Crystal; Space group; Method; Remark; Energy of formation [eV/atom]
LaY3S6; P21/m; r2SCAN; -; -2.45
Pd5Ag2Sb; I4/mmm; r2SCAN; -; -0.25
Ag4InF8; R-3m; r2SCAN; -; -1.60
tetragonal iron telluride; -; HSE06+D3; D3 may have made this false; -0.36
WRu3NiSi5; P4mm; vdW-DF-cx; doubtful: it includes the strain energy of another functional's geometry; -0.42
Pb4SnS2Se3; Cm; PET-OMat-S (machine-learned potential); -; -0.53
Sr4As2BrI; R-3m; mBEEF; -; -1.76
Ba4Pt2Br; R-3m; r2SCAN+rVV10; -; -1.13
NiZnGa4; P4/mmm; PBEsol; -; -0.15
Co5Rh2; C2/c; r2SCAN; -; 0.02
RbLaPd2H6; C2/c; r2SCAN; -; -0.40
TaMo4; I4/mmm; r2SCAN; -; -0.12